Computed values

Q: What does r2SCAN give for Ca2InBi5 [I4/mmm]?
A: The lowest Γ-point phonon frequency excluding acoustic modes (imaginary reported as negative) is 30.05 cm^-1.